Calculated properties

orthorhombic BaNiPb₂ (Cmcm) | PBEsol | cell volume V (Z = 4) 437.5 Å³ | volume per atom 27.35 Å³
monoclinic Ga₂₄O₄₈Si₅Zr (P2/m) | r²SCANh | cell volume (Z = 1) 825.2 Å³ | volume per atom 10.58 Å³
orthorhombic ordered Zr₀.₅Ti₁.₅VN₃ (Pmm2) | MACE-MPA-0 (machine-learned potential) | volume of the unit cell 117.4 Å³ | number of atoms in the cell 12 | volume per atom 9.782 Å³
triclinic C₈H₅ClP₄ (P1̄) | PET-OMat-S+D3(BJ) (machine-learned potential) | conventional cell volume 451.2 Å³ | number of formula units Z 2
rhombohedral Ti₂W₅ (R3̄m) | EAM (force field) | unit-cell volume (hexagonal axes, Z = 3) 345.2 Å³
H8Ni3P2O12 (P21/c) | PBEsol+U | conventional cell volume (50 atoms) 402.7 Å³ | volume per atom 8.053 Å³
CoNi4Cu11 (R-3m) | r²SCAN | unit-cell volume (hexagonal axes) 534.2 Å³ | number of formula units Z 3
SrPbSn2O6 (R3) | optB88-vdW | conventional cell volume (hexagonal axes, Z = 3) 461.0 Å³
tetragonal AgCdCuSe₄Sn (I4̄) | r²SCAN+rVV10 | volume of the conventional unit cell 412.6 Å³ | number of atoms in the cell 16
tetragonal Mo₃Sn (P4/mmm) | r²SCAN | unit cell volume (Z = 1) 66.64 Å³ | volume per atom 16.66 Å³
tetragonal GaPtTi₄ (I422) | r²SCAN | volume of the conventional unit cell (12 atoms) 199.9 Å³
tetragonal CdO₃PbZn (P4mm) | rev-vdW-DF2 | volume of the unit cell (12 atoms) 196.7 Å³ | volume per atom 16.39 Å³
KAlS2 (R-3m) | r²SCAN | unit cell volume (hexagonal axes) 245.6 Å³ | number of atoms in the cell 12
rhombohedral Mo₅S₁₃V₂ (R3) | r²SCAN | conventional cell volume (hexagonal axes, 120 atoms) 2158 Å³
orthorhombic Co₆HfNbSi₆Ti (Fmm2) | r²SCAN | conventional cell volume 764.0 Å³ | number of atoms in the cell 60 | volume per atom 12.73 Å³
cubic AlHfIrSr (F4̄3m) | HSE03 | volume of the conventional unit cell (Z = 4) 304.8 Å³ | volume per atom 19.05 Å³
rhombohedral BiF₆Tl (R3̄m) | MS0 | conventional cell volume (hexagonal axes, 24 atoms) 422.7 Å³ | volume per atom 17.61 Å³
tolbachite (CuCl2) (C2/m) | MACE-MPA-0+D3(BJ) (machine-learned potential) | volume of the unit cell (6 atoms) 131.9 Å³
tetragonal GaNi₂Ti₂ (P4/mbm) | r²SCAN | volume of the conventional unit cell 136.5 Å³ | number of formula units Z 2
hexagonal dipotassium disulfide (P6̄2m) | optB88-vdW | volume of the conventional unit cell 363.3 Å³ | number of atoms in the cell 12
orthorhombic Bi₂O₈TaY (Cmm2) | r²SCAN | cell volume V 340.3 Å³ | number of formula units Z 2
monoclinic Cd₃MgSSeTe₂ (Pm) | WC | cell volume 236.3 Å³ | number of formula units Z 1
monoclinic Cu₂Ni₆Pb₁₁Sn (Pm) | HSE06 | cell volume V (20 atoms) 428.2 Å³ | volume per atom 21.41 Å³
orthorhombic NNa₃O₆P₂ (Imm2) | PBEsol | conventional cell volume 353.7 Å³ | number of formula units Z 2 | volume per atom 14.74 Å³
TaNbMoSi6 (P2) | PET-MAD-S 1.6 (machine-learned potential) | unit-cell volume 125.7 Å³ | number of formula units Z 1 | volume per atom 13.96 Å³
HfV8W3 (P3m1) | PET-OMat-S (machine-learned potential) | volume of the conventional unit cell 177.2 Å³ | number of atoms in the cell 12 | volume per atom 14.77 Å³
emplectite (BiCuS₂) | HSE06+D3 | volume of the conventional unit cell (16 atoms) 334.1 Å³
Ti4Co5Ni (P4/mmm) | PBE | unit cell volume 127.1 Å³ | number of formula units Z 1 | volume per atom 12.71 Å³
tetragonal AlN₄Sc₂Y (P4mm) | HSE06 | conventional cell volume (Z = 1) 93.23 Å³
tetragonal Al₄FeIr₂ (P4/mmm) | PBEsol | unit cell volume (14 atoms) 199.5 Å³
monoclinic C₂O₁₀Sb₂Sn₂ (C2/m) | r²SCAN+U+rVV10 | volume of the unit cell (32 atoms) 449.9 Å³
BaPd(IO3)4 (P1) | r²SCANh | volume of the conventional unit cell 302.9 Å³ | number of formula units Z 1